DFT-r2SCAN predicts that triclinic PdSi4P4 (space group P1) has a unit cell volume of 161.9 Å³ and a number of atoms in the cell of 9. DFT-r2SCAN gives tetragonal ruthenium silicide (Ru3Si4) (space group I4122) a cell volume V (Z = 4) of 407.4 Å³. DFT-HSE06 predicts that tetragonal CsK2AsO4 (space group I-42m) has a unit cell volume (Z = 2) of 330.0 Å³. DFT-r2SCAN gives orthorhombic intermetallic Ta5WNb6 (space group Immm) a unit cell volume of 427.8 Å³ and a number of formula units Z of 2. DFT-PBEsol predicts that In2GaAlP3Bi (space group Cm) has a unit-cell volume of 404.9 Å³ and a number of formula units Z of 2. DFT-PBEsol predicts that tetragonal platinum palladium silicide (Pt4Pd3Si) (space group I4/mmm) has a unit cell volume (16 atoms) of 231.3 Å³ and a volume per atom of 14.45 Å³. DFT-HSE06 predicts that orthorhombic Nb2CSi (space group Pmm2) has a conventional cell volume (4 atoms) of 57.09 Å³. MACE-MPA-0 (machine-learned potential) predicts that cubic intermetallic Ni2CoSn (space group F-43m) (remark: not the ground state) has a conventional cell volume of 207.4 Å³ and a number of atoms in the cell of 16. PET-OMat-S (machine-learned potential) gives hexagonal hafnium zinc carbide (Hf2ZnC) (space group P63/mmc) a unit cell volume (8 atoms) of 132.4 Å³. r2SCAN+rVV10 predicts that rhombohedral Ba6CaZr(BO3)6 (space group R-3) has a volume of the conventional unit cell (hexagonal axes, 96 atoms) of 1347 Å³. DFT-PBE gives monoclinic silver copper manganese arsenide (AgCuMn2As2) (space group Pm) a conventional cell volume of 192.9 Å³ and a number of atoms in the cell of 12. DFT-r2SCAN predicts that GaCr2V2Se8 (space group Imm2) has a volume of the unit cell (26 atoms) of 557.4 Å³.